{"formula": "C5H4Br13Cu5N", "sg": "P-1", "xc": "r2SCAN+rVV10", "average Bader volume of N [Å³]": 13.7, "average Bader volume of H [Å³]": 5.1, "average Bader volume of Cu [Å³]": 12.4, "average Bader volume of C [Å³]": 9.8, "average Bader volume of Br [Å³]": 33.5}
{"formula": "C11H14N4O9", "sg": "P21", "xc": "r2SCAN+rVV10", "average Bader volume of C [Å³]": 8.6, "average Bader volume of H [Å³]": 5.0, "average Bader volume of O [Å³]": 15.8, "average Bader volume of N [Å³]": 8.3}
{"formula": "tetragonal Ag2Sn2Bi", "sg": "P4/mbm", "xc": "r²SCAN", "average Bader volume of Ag [Å³]": 20.6, "average Bader volume of Sn [Å³]": 24.4, "average Bader volume of Bi [Å³]": 29.9}
{"formula": "rhombohedral Na3La3ZrTe8", "sg": "R-3m", "xc": "r2SCAN+rVV10", "average Bader volume of Na [Å³]": 10.1, "average Bader volume of La [Å³]": 23.6, "average Bader volume of Zr [Å³]": 15.6, "average Bader volume of Te [Å³]": 50.4}